{"formula": "Al2LaY", "sg": "No. 139", "xc": "DFT-r2SCAN", "cell volume [Å³]": 203.3, "number of formula units Z": 2, "volume per atom [Å³]": 25.41}
{"formula": "Li2RhPt", "sg": "P-6m2", "xc": "r²SCAN+rVV10", "unit cell volume (4 atoms) [Å³]": 52.92}
{"formula": "In2La2O2SSe3", "sg": "No. 26", "xc": "DFT-PBEsol", "conventional cell volume [Å³]": 415.7, "number of atoms in the cell": 20}
{"formula": "Al4Cr", "sg": "No. 229", "xc": "HISS", "volume of the unit cell (10 atoms) [Å³]": 176.1}
{"formula": "CaZrTa2O6", "sg": "Pmmm", "xc": "r²SCANh", "conventional cell volume (40 atoms) [Å³]": 494.8}
{"formula": "Cu3K3O7Si2", "sg": "No. 155", "xc": "DFT-r2SCAN", "conventional cell volume (hexagonal axes) [Å³]": 702.0, "number of atoms in the cell": 45}
{"formula": "Ni2ScY", "sg": "No. 38", "xc": "DFT-r2SCAN", "cell volume [Å³]": 145.9, "number of atoms in the cell": 8}
{"formula": "AlNi2Si3", "sg": "No. 20", "xc": "DFT-r2SCAN", "unit cell volume (Z = 4) [Å³]": 310.0}
{"formula": "CaTl3", "sg": "No. 139", "xc": "DFT-r2SCAN", "unit cell volume (Z = 2) [Å³]": 227.3, "volume per atom [Å³]": 28.41}
{"formula": "SSe3Sn2", "sg": "No. 156", "xc": "PBE+D3(BJ)", "unit cell volume [Å³]": 148.1, "number of formula units Z": 1}
{"formula": "Br6ScV", "sg": "No. 162", "xc": "PBE+D3(BJ)", "volume of the conventional unit cell [Å³]": 233.2, "number of atoms in the cell": 8}
{"formula": "BNiSe3", "sg": "No. 12", "xc": "r²SCAN+rVV10", "conventional cell volume (Z = 4) [Å³]": 360.2}
{"formula": "AgInSe2", "sg": "Fd-3m", "xc": "DFT-PBEsol", "unit cell volume (Z = 16) [Å³]": 1388}
{"formula": "lanthanum aluminum germanide (LaAlGe)", "sg": "No. 109", "xc": "DFT-PBE", "cell volume [Å³]": 283.7, "number of formula units Z": 4}
{"formula": "Pt5P2", "sg": "C2/c", "xc": "DFT-PBE", "unit-cell volume (Z = 4) [Å³]": 480.8}
{"formula": "S2Se4Sn3", "sg": "No. 12", "xc": "MACE-MPA-0+D3(BJ) (machine-learned potential)", "conventional cell volume [Å³]": 438.0, "number of formula units Z": 2, "volume per atom [Å³]": 24.33}
{"formula": "AlGaO3", "sg": "No. 161", "xc": "DFT-PBEsol", "cell volume V (hexagonal axes, 30 atoms) [Å³]": 273.9, "volume per atom [Å³]": 9.129}
{"formula": "AlGaN4Sc2", "sg": "No. 123", "xc": "PET-MAD-S 1.6 (machine-learned potential)", "conventional cell volume [Å³]": 81.84, "number of formula units Z": 1, "volume per atom [Å³]": 10.23}
{"formula": "Al6GaP7", "sg": "No. 160", "xc": "DFT (LDA)", "cell volume V (hexagonal axes, Z = 3) [Å³]": 838.5}
{"formula": "YGa", "sg": "Cmcm", "xc": "DFT-PBEsol", "unit cell volume (8 atoms) [Å³]": 185.3}
{"formula": "tetraboron carbide (B4C)", "sg": "No. 8", "xc": "DFT-r2SCAN", "cell volume V (Z = 6) [Å³]": 216.6}
{"formula": "ordered AlP0.5As0.5", "sg": "No. 115", "xc": "revPBE", "unit-cell volume [Å³]": 90.19, "number of atoms in the cell": 4}
{"formula": "Ca8Mg8O32Si5Ti3", "sg": "No. 6", "xc": "r²SCANh", "unit-cell volume (56 atoms) [Å³]": 697.2}
{"formula": "HfZr3Al2C2", "sg": "P3m1", "xc": "DFT-PBEsol", "cell volume V [Å³]": 134.6, "number of formula units Z": 1}
{"formula": "FePO4", "sg": "P63", "xc": "r²SCAN+U", "volume of the unit cell [Å³]": 744.1, "number of formula units Z": 6}
{"formula": "lanthanum orthovanadate (LaVO4)", "sg": "No. 88", "xc": "DFT-HSE06", "volume of the unit cell [Å³]": 321.1, "number of atoms in the cell": 24}
{"formula": "CCd2K4S2", "sg": "No. 123", "xc": "DFT-r2SCAN", "cell volume [Å³]": 240.6, "number of formula units Z": 1}
{"formula": "CsGeSe4Sm", "sg": "No. 19", "xc": "rev-vdW-DF2", "unit cell volume [Å³]": 872.2, "number of atoms in the cell": 28}
{"formula": "BiGa2Sr5", "sg": "No. 140", "xc": "DFT-r2SCAN", "unit cell volume [Å³]": 1148, "number of formula units Z": 4}
{"formula": "Ca6N6OW2", "sg": "No. 148", "xc": "DFT-PBEsol", "volume of the unit cell (hexagonal axes) [Å³]": 718.8, "number of atoms in the cell": 45, "volume per atom [Å³]": 15.97}
{"formula": "HfRu9", "sg": "No. 51", "xc": "DFT-r2SCAN", "volume of the conventional unit cell (20 atoms) [Å³]": 284.0}
{"formula": "WRu5", "sg": "P-62m", "xc": "WC", "cell volume V [Å³]": 82.70, "number of formula units Z": 1}